Simulation summary

Q: What does r2SCAN + spin-orbit coupling give for holes in AgInSe2 (R-3m) (remark: The undoped crystal's own electrons and holes change the coefficient by 10 μV/K or more up to 10²¹ per cm³ at 300 K, up to 10²¹ at 600 K and up to 10²¹ at 900 K, and the second set's often at heavier doping and lower temperature too. Those values hang on the overlap, and on giving electrons and holes the same relaxation time. r2SCAN can close a real gap. HSE06 gives these bands a gap of 0.15 eV)?
A: The largest ratio of power factor to scattering time at room temperature is 46 ×10¹⁰ W/(m K² s), the largest ratio of power factor to scattering time at 600 K is 100 ×10¹⁰ W/(m K² s) and the largest ratio of power factor to scattering time at 900 K is 120 ×10¹⁰ W/(m K² s).

Task: estimate the HSE06 result for GaBP2 (P3m1).
Answer: calculated band gap 0.84 eV

Task: estimate the r2SCAN result for Tb3CrSe6 (No. 58).
Answer: valence-band effective DOS at room temperature 7.3e+18 cm⁻³, valence-band separation Ev1 − Ev2 within the VBM spin channel 0.00 eV and energy separation between the spin-up and spin-down valence-band maxima 0.04 eV

Task: estimate the r2SCAN+U result for ZnNiGeO4 (P4122).
Answer: heat of formation -1.74 eV atom⁻¹

Q: What does r2SCAN+rVV10 with HSE06 band edges give for hexagonal Pr(0001)/tetragonal BaCu2O2(100) (remark: this method failed a lab check: a barrier's change between two metals on one substrate; 4f levels left out)?
A: The Ec − EF at the interface is 0.15 eV and the EF − Ev at the interface is 2.44 eV.

Task: estimate the r2SCAN result for horváthite-(Y) (NaY(CO3)F2).
Answer: bulk modulus divided by modulus of rigidity 2.54, longitudinal sound velocity vL 5.79 km s⁻¹, transverse sound velocity 2.94 km s⁻¹, average acoustic velocity 3.30 km s⁻¹, Debye temperature θD 422 K and κL,min 1.2 W m⁻¹ K⁻¹

Task: estimate the PBEsol result for BaSrPb4Te6 (No. 12) (-1.2% uniaxial strain along [010]).
Answer: minimum optical phonon frequency ω_min at the Γ point (imaginary modes negative) 32.66 cm⁻¹

Task: estimate the r2SCAN result for MgRu2O6 (P42/mnm).
Answer: arithmetic mean of the phonon frequencies 400 cm⁻¹, TD derived from the average phonon frequency 768 K, widest phononic band gap 0 cm⁻¹, E_ZPE 74.5 meV atom⁻¹ and cv at 298 K 0.506 J/(g K)

Q: What does r2SCAN give for Ti2Zn3Si (No. 12) (remark: the magnetic order is undecided)?
A: The maximum local magnetic moment is 0.27 μB, the magnetisation μ0M is 0.00 T, the Fermi-level spin polarization magnitude is 0.00 % and the energy change from FM to the most stable non-FM ordering is -2 meV per magnetic atom.

Task: estimate the PET-OMat-S (machine-learned potential) result for Ga replacing Ge in Ca3PdAl3Ge2 (No. 157) (1 in 6).
Answer: substitution energy 0.64 eV

Task: estimate the r2SCAN with HSE06 band edges result for a vacancy on the O sublattice in zircon-type scandium vanadate (No. 141) (remark: further charges may be stable).
Answer: E(+/0) - E_VBM 3.54 eV and E_CBM - E(+/0) 0.62 eV

Q: What does r2SCAN give for V4CrC4 (No. 87)?
A: The modulus of rigidity is 169 GPa and the E-modulus is 404 GPa.

Task: estimate the HSE06 + spin-orbit coupling result for p-type conduction in Ba3Y4O9 (No. 155) (remark: The holes are so heavy that they may hop rather than move in bands, which the calculation assumes).
Answer: largest ratio of power factor to scattering time at room temperature 8.3 ×10¹⁰ W/(m K² s) and largest ratio of power factor to scattering time at 600 K 11 ×10¹⁰ W/(m K² s)

Task: estimate the r2SCAN+rVV10 with HSE06 band edges result for Re replacing Mo in 2H-molybdenum diselenide (remark: The perfect crystal gains by a distortion that a defect or a carrier set off in another calculation, so it is probably unstable at 0 K, and these numbers are for the undistorted form).
Answer: unpaired electron count at charge +1 0.00, unpaired electron count at charge 0 1 and unpaired electron count at charge -1 0.00

Q: What does PBEsol give for BaCd2S3 (No. 71) (remark: doubtful)?
A: The average high-frequency dielectric constant is 7.985 and the zero-frequency electronic refractive index (directional average) is 2.826.

Task: estimate the r2SCAN+rVV10 result for Ba2RhIr (No. 160).
Answer: unscreened free-electron (Drude) plasma energy 2.63 eV, minimum unscreened plasma energy over polarizations 1.42 eV, lowest-energy plasmon 7.34 eV, absorptance averaged over the solar spectrum in the opaque limit 55 %, VLT (10 nm film) 33 % and spectral width of the hyperbolic regime 0.00 eV